Calculated properties

[r2SCAN+U and HSE06] Li1 Mn1 O5 P1 (No. 2): low-frequency dielectric constant = 16.2
[r2SCAN+rVV10] Ca(H₂PO₄)₂·H₂O (No. 2): C45 = -3.6 GPa, C46 = 3.3 GPa, C56 = -5.7 GPa
[r2SCAN] Al4 Co1 Mg1(011) slab (No. 51), no spin: E_vac − E_F = 3.83 eV
[r2SCAN+rVV10 with HSE06 band edges] P2₁/c strontium metaniobate (101)/I4₁22 cadmium diarsenide (110) heterostructure: E_v(SrNb₂O₆) - E_v(CdAs₂) = -3.72 eV, E_c(SrNb₂O₆) - E_c(CdAs₂) = -0.118 eV
[r2SCAN] Na2SmBiS4 (P2/m) (remark: 4f levels left out): hull distance = 0.0 meV per atom, density ρ = 4.65 g/cm³, formation energy with SOC = -1.456 eV per atom
[r2SCAN] Cs2 I6 O18 Ti1 (No. 148): C11 = 63.6 GPa, C12 = 19.4 GPa, C13 = 5.2 GPa, C33 = 51.4 GPa, C44 = 17.8 GPa, C14 = -3.5 GPa
[r2SCAN+rVV10] ditungsten carbide (111) covered by osmium(0001): separation work = 4.29 J/m², min(W_sep, 2γ_metal) = 4.29 J/m², angle of contact = 80 °, interface spacing = 1.82 angstrom
[r2SCAN] Ge1 Pd1 Sr1 (No. 187): calculated band gap = 0.00 eV